compound; space group; theory; remark; result
Te0.42Ge0.24Se0.24As0.1 glass; -; r²SCAN+rVV10; a learned potential made the glass; mass density 4.95 g/cc
EuRhAsF; P4/nmm, No. 129; r2SCAN meta-GGA; -; "ρ 8.23 g/cc; cohesive energy per atom 5.01 eV per atom; total DOS at the Fermi energy 0.466 per eV per atom"